Calculated properties

[r2SCAN meta-GGA] rhombohedral IrCo2NiGa4 intermetallic (R-3m), (11-20) facet, d_slab = 4.1 Å (remark: doubtful): near-EF spin polarization = 14.86 %
[HSE12s] hexagonal molybdenum cobalt boride MoCo3B2 (P6/mmm), same cell size and shape as NbCo3B2: near-EF spin polarization = 19.84 %, maximum local spin moment = 1.833 Bohr magnetons
[r2SCAN meta-GGA] Tl2RhF6 (Fm-3m), -3% uniaxial strain along [110], other dimensions held: near-EF spin polarization = -87.76 %, maximum local spin moment = 0.582 Bohr magnetons, E_strain = -3.087 meV per atom, uniaxial stress σ (positive in tension) = -1.223 GPa
[DFT (PBEsol)] Pr2Fe2O3Se2 (I4/mmm), -1.5% biaxial strain in the (001) plane: near-EF spin polarization = 69.26 %, maximum local spin moment = 2.592 Bohr magnetons, E_strain = 3.018 meV per atom, mean in-plane normal stress in the tension-positive convention = -2.401 GPa